First-principles data

SevenNet-l3i5 (machine-learned potential) run on CsAg2BrCl2 in Cmcm finished: conventional cell volume = 829.7 Å³, number of formula units Z = 4
PBE run on CsPdF3 in Pm-3m finished: conventional cell volume (Z = 1) = 86.65 Å³
rev-vdW-DF2 run on hexagonal hafnium diboride finished: conventional cell volume (Z = 1) = 29.59 Å³
PBEsol run on In2SbBi in R3m finished: conventional cell volume (hexagonal axes) = 435.2 Å³, number of atoms in the cell = 12, volume per atom = 36.27 Å³
PBEsol run on Au2HgGeS4 in Pmn21 finished: conventional cell volume (Z = 2) = 357.8 Å³, volume per atom = 22.36 Å³
PBEsol run on In2B2PSb3 in R3m finished: conventional cell volume (hexagonal axes) = 1070 Å³, number of atoms in the cell = 48, volume per atom = 22.30 Å³
r2SCAN+rVV10 run on magnesium ferrite (MgFe2O4) in Cmcm finished: conventional cell volume = 268.5 Å³, number of formula units Z = 4, volume per atom = 9.590 Å³
PBEsol run on Ti4Ru5Sn in P4/mmm finished: conventional cell volume = 145.3 Å³, number of atoms in the cell = 10, volume per atom = 14.53 Å³
rev-vdW-DF2 run on Sb4Te3Se3 in Cm finished: conventional cell volume = 603.4 Å³, number of atoms in the cell = 20
PET-OMat-S (machine-learned potential) run on CsPdCl3 in P63/mmc finished: conventional cell volume = 300.6 Å³, number of atoms in the cell = 10, volume per atom = 30.06 Å³
r2SCAN run on NdCoAl2 in Cmcm finished: conventional cell volume (16 atoms) = 300.3 Å³
PBEsol run on Mn3Ir in Pm-3m finished: conventional cell volume = 45.53 Å³, number of formula units Z = 1